Calculated properties

compound & symmetry & system & theory & remark & result \\
\hline
alpha-quartz GeO$_2$ & P3$_1$21 & complex formed by a Ge vacancy and a H interstitial defect (V$_{\mathrm{Ge}}$–H$_{\mathrm{i}}$) & HSE06 & v_Ge–H_i(-3) may not be converged; v_Ge–H_i can rearrange into a lower defect; v_Ge(-4) may not be converged; v_Ge can rearrange into a lower defect; the host may rearrange around H_i(-1) & pairing energy (E$_F$ at the CBM, energy released on pairing) 2.76 eV \\
wurtzite AlN & P63mc & Si on Al's site next to Ti on Al's site & HSE06 & - & pairing energy (E$_F$ at the VBM, energy released on pairing) -0.55 eV; pairing energy (E$_F$ at midgap, energy released on pairing) -0.55 eV; pairing energy (E$_F$ at the CBM, energy released on pairing) 0.67 eV; pairing energy (neutral defects, energy released on pairing) 1.36 eV \\